First-principles data

Within r²SCAN, NbW₂CrP₂ (#99) is found to have a cell volume V (6 atoms) of 87.15 Å³.

CaYS₂ (#166) was studied in LDA, where its cell volume V (hexagonal axes, 12 atoms) equals 246.0 Å³.

Within MACE-MPA-0 (machine-learned potential), Ta6MoW4Co (Imm2) is found to have a cell volume V (Z = 2) of 399.0 Å³ and a volume per atom of 16.63 Å³.

Within revPBE, Yb2Ni12P7 (P-6) is found to have a cell volume V (Z = 1) of 265.2 Å³.

Hf₂VN₃ (#139) was studied in MACE-MPA-0 (machine-learned potential), where its cell volume V equals 131.5 Å³ and its number of formula units Z equals 2.

LiLa₂WO₆ (#14) was studied in r²SCAN+U, where its cell volume V equals 253.4 Å³ and its number of formula units Z equals 2.

Ta₄N₃ (#139) was studied in PET-MAD-S 1.6 (machine-learned potential), where its cell volume V equals 165.6 Å³, its number of formula units Z equals 2 and its volume per atom equals 11.83 Å³.

Within PBEsol+SOC, B2 TiRu (#221) is found to have a cell volume V (2 atoms) of 28.31 Å³.

MoZn₃ (#25) was studied in r²SCAN, where its cell volume V (4 atoms) equals 58.05 Å³.

Within r²SCAN+rVV10, BiMgZnAlTe₂ (#156) is found to have a cell volume V of 186.4 Å³ and a number of formula units Z of 1.

TmFe₂In (#225) was studied in MACE-MPA-0 (machine-learned potential), where its cell volume V equals 284.0 Å³, its number of formula units Z equals 4 and its volume per atom equals 17.75 Å³.

Pt₃Bi₄Te₂ (#157) was studied in r²SCAN+rVV10, where its cell volume V equals 236.5 Å³ and its number of formula units Z equals 1.

Within GGA-PBE, tetragonal barium titanate (#99) is found to have a cell volume V (5 atoms) of 67.52 Å³.

TlSbHf2O6 (Amm2) was studied in MACE-MPA-0 (machine-learned potential), where its cell volume V equals 292.5 Å³ and its number of formula units Z equals 2.

Within r²SCAN, FeCo₂Pd (#225) is found to have a cell volume V (Z = 4) of 199.5 Å³ and a volume per atom of 12.47 Å³.

Within MACE-MPA-0 (machine-learned potential), Mg3Cu2O5 (R-3m) is found to have a cell volume V (hexagonal axes) of 291.4 Å³ and a number of formula units Z of 3.

NpRu₆Al₅ (#65) was studied in r²SCAN, where its cell volume V equals 339.6 Å³, its number of formula units Z equals 2 and its volume per atom equals 14.15 Å³.

Within SevenNet-l3i5 (machine-learned potential), CdMnS2 (P-3m1) (remark: not the ground state) is found to have a cell volume V (4 atoms) of 77.71 Å³.

Na₁₀AsPO₈Te₂ (#115) was studied in HSE06, where its cell volume V equals 431.2 Å³, its number of formula units Z equals 1 and its volume per atom equals 19.60 Å³.

Within GGA-PBEsol, B1 cesium bromide is found to have a cell volume V (Z = 4) of 371.5 Å³.

Within r²SCAN, Pd₅Au₄Al₄ (#87) is found to have a cell volume V of 397.3 Å³, a number of atoms in the cell of 26 and a volume per atom of 15.28 Å³.

Within GGA-PBEsol, AlB₃PAs₃ (#6) is found to have a cell volume V (Z = 1) of 121.8 Å³.

InB3N2As2 (Imm2) was studied in r²SCAN+D3(BJ), where its cell volume V (16 atoms) equals 251.8 Å³.

HgAl4As4Se (R3m) was studied in HSE06, where its cell volume V (hexagonal axes) equals 719.3 Å³, its number of atoms in the cell equals 30 and its volume per atom equals 23.98 Å³.

SnIrF6 (R-3) was studied in GGA-PBEsol (remark: doubtful), where its cell volume V (hexagonal axes) equals 360.1 Å³ and its number of atoms in the cell equals 24.

SnH₃Br (#31) was studied in PET-MAD-S 1.6+D3(BJ) (machine-learned potential), where its cell volume V equals 203.5 Å³ and its number of atoms in the cell equals 10.

Within r²SCAN, Sr₆MgAu (#38) is found to have a cell volume V (16 atoms) of 740.6 Å³.

Within GGA-PBEsol, Y2OS2 (P21/c) is found to have a cell volume V (20 atoms) of 374.1 Å³.

YNbCS (#160) was studied in r²SCAN, where its cell volume V (hexagonal axes, 12 atoms) equals 190.9 Å³.

Si5Ge3 (P-43m) was studied in PET-OMAD-S (machine-learned potential), where its cell volume V (8 atoms) equals 167.1 Å³.

Within Stillinger-Weber (force field), Cd3ZnSe4 (Cm) is found to have a cell volume V of 422.1 Å³ and a number of atoms in the cell of 16.

Au₂In (#139) was studied in GGA-PBEsol, where its cell volume V (6 atoms) equals 112.3 Å³.